formula & space group & method & remark & magnetic moment per atom [μ_B/atom] \\
\hline
Ti2WPt3 & P3m1 & r²SCAN-L & - & 0.2 \\
Ag4Mn3O8 & R32 & r²SCAN+U & - & 0.6 \\
FeCu4S4 & I-42m & GGA-PBEsol & - & 0.4 \\
Y17Zr2N21 & I4/mmm & r²SCAN & the magnetic order is undecided & 0.0 \\
MgB12H9 & Cm & r²SCAN & - & 0.0 \\
CoIrGaAl & P4mm & r²SCAN & - & 0.1 \\
Mn2Fe2Pt3 & Imm2 & HSE & - & 2.0 \\
CuNb2O6 & P-1 & HSE & not the ground state & 0.1 \\